{"formula": "AgHBr2", "sg": "I4/mcm, tetragonal", "xc": "HSE06", "cell volume [Å³]": 340.9, "number of formula units Z": 4}
{"formula": "Mg7Sn2Sb2", "sg": "Fd-3m, cubic", "xc": "r2SCAN+rVV10", "conventional cell volume [Å³]": 2384, "number of formula units Z": 8, "volume per atom [Å³]": 27.09}
{"formula": "Na5InSe2S2", "sg": "P21, monoclinic", "xc": "vdW-DF-cx", "unit-cell volume [Å³]": 503.7, "number of formula units Z": 2}
{"formula": "2H-PbI2", "sg": "P-3m1", "xc": "PET-MAD-S 1.6+D3(BJ) (machine-learned potential)", "volume of the unit cell [Å³]": 128.1, "number of formula units Z": 1, "volume per atom [Å³]": 42.70}